First-principles data

DFT-PBEsol gives ZnGaAl (R-3m) a unit cell volume (hexagonal axes, Z = 6) of 317.9 Å³. rSCAN gives TiPdGe (F-43m) a volume of the unit cell of 206.6 Å³ and a number of formula units Z of 4. DFT-r2SCAN predicts that Ta9Cd2C9 (I4/mmm, No. 139) has a volume of the conventional unit cell (Z = 2) of 492.0 Å³ and a volume per atom of 12.30 Å³. DFT-r2SCAN predicts that Pt (Fm-3m) has a conventional cell volume of 61.35 Å³, a number of atoms in the cell of 4 and a volume per atom of 15.34 Å³. r2SCAN+D3(BJ) gives TiPt2Se3Te3 (P3m1, No. 156) a volume of the unit cell of 212.5 Å³ and a number of formula units Z of 1. r2SCAN+rVV10 gives LiCo2Ge (Fm-3m, No. 225) a unit-cell volume of 168.5 Å³ and a number of formula units Z of 4. DFT-PBEsol gives ZnGe3O7 (C2, No. 5) a unit cell volume (22 atoms) of 244.7 Å³. PET-OMat-S (machine-learned potential) predicts that YLu2ScO6 (R3, No. 146) has a unit-cell volume (hexagonal axes, Z = 3) of 427.2 Å³. PET-OMat-S (machine-learned potential) gives hcp Al (P63/mmc) a unit-cell volume (2 atoms) of 33.02 Å³. r2SCAN+rVV10 gives HfTe2 (R-3m) a cell volume V (hexagonal axes) of 285.8 Å³ and a number of atoms in the cell of 9. r2SCAN0 gives half-Heusler LiCdP a volume of the unit cell (Z = 4) of 223.8 Å³ and a volume per atom of 18.65 Å³. PET-OMAD-S (machine-learned potential) predicts that ordered Sn0.25Ge0.75Te (C2/m, No. 12) has a unit cell volume of 429.7 Å³ and a number of atoms in the cell of 16.